| Formula | Symmetry | Case | Theory | ZT_max (p-type, T = 300 K, calculated κ$_{ph}$) |
|---|---|---|---|---|
| NaGe3P3 | Pmc21 | temperature: 300 | derived from AMSET without the carriers' screening of phonons (r2SCAN's bands fitted to HSE06's, with spin-orbit coupling), and from the phonons' Boltzmann equation (r2SCAN+rVV10) | 0.10 |
| chalcopyrite CdGeP$_2$ | I-42d | - | derived from AMSET without the carriers' screening of phonons (r2SCAN's bands fitted to HSE06's, with spin-orbit coupling), and from the phonons' Boltzmann equation (r2SCAN+rVV10) | 0.0262 |